Computed values

formula	symmetry	theory	result
wolframite-type MgWO4	P2/c	B3LYP	cell volume (Z = 2) 134.2 Å³
tetragonal Ni7CuN2	P4/mmm, No. 123	GGA-PBEsol	unit cell volume (Z = 1) 99.85 Å³
orthorhombic Hf2ZrMoN2	Amm2, No. 38	r2SCAN+rVV10	unit cell volume (12 atoms) 174.4 Å³; volume per atom 14.53 Å³
rutile NbO2	-	PET-OMat-S (machine-learned potential)	unit-cell volume 73.70 Å³; number of formula units Z 2
tetragonal Sr2GaOsO6	P4/mmm, No. 123	HSE	cell volume (Z = 1) 119.8 Å³; volume per atom 11.98 Å³
orthorhombic BrF3	Cmc21, No. 36	HSE06+D3(BJ)	volume of the unit cell (16 atoms) 268.8 Å³
tetragonal Sr3CoFe2O6	P4/mmm, No. 123	SevenNet-l3i5 (machine-learned potential)	volume of the unit cell (Z = 1) 171.1 Å³
γ-Ge3N4	-	GGA-PBE	unit-cell volume (Z = 8) 584.1 Å³
hexagonal Yb	P63/mmc, No. 194	PET-OMat-S (machine-learned potential)	cell volume (2 atoms) 59.72 Å³
BaPtAl2	R-3m	AM05	volume of the conventional unit cell (hexagonal axes) 291.0 Å³; number of formula units Z 3
rhombohedral WVC2	R-3m, No. 166	PET-MAD-S 1.6 (machine-learned potential)	unit cell volume (hexagonal axes) 116.5 Å³; number of formula units Z 3
orthorhombic LiMg2Rh2Sb	Amm2, No. 38	r²SCAN	unit cell volume (12 atoms) 195.5 Å³; volume per atom 16.29 Å³
tetragonal Co2H	I41/amd, No. 141	r²SCAN	unit-cell volume (Z = 4) 92.88 Å³
V2C	P-3m1	GGA-PBEsol	unit cell volume 31.71 Å³; number of atoms in the cell 3; volume per atom 10.57 Å³
tetragonal ZrTa2Al4	I4/mmm, No. 139	r²SCAN	volume of the conventional unit cell (Z = 2) 243.8 Å³
monoclinic Ga5AlN6	Cm, No. 8	GGA-PBEsol	unit cell volume 269.0 Å³; number of formula units Z 2; volume per atom 11.21 Å³
rhombohedral CoFe	R-3m, No. 166	MEAM (force field)	unit cell volume (hexagonal axes) 69.41 Å³; number of atoms in the cell 6
triclinic Ag2Al2STe3	P1, No. 1	HSE	volume of the unit cell 225.5 Å³; number of atoms in the cell 8; volume per atom 28.18 Å³
tetragonal PdCo8	I4/mmm, No. 139	EAM (force field)	cell volume 210.1 Å³; number of atoms in the cell 18
orthorhombic BaCa3S4	Cmmm, No. 65	PET-OMat-S (machine-learned potential)	cell volume V 415.4 Å³; number of formula units Z 2; volume per atom 25.96 Å³
KInTe2	I4/mcm	HSE	unit-cell volume (16 atoms) 567.0 Å³
tetragonal Hg2AuAlSe4	I-42m, No. 121	r2SCAN+rVV10	unit cell volume 422.1 Å³; number of atoms in the cell 16
cubic LuIr4Au	F-43m, No. 216	HSE	unit cell volume 401.3 Å³; number of formula units Z 4
cubic In3AlP4	P-43m, No. 215	r²SCAN	volume of the unit cell 194.4 Å³; number of formula units Z 1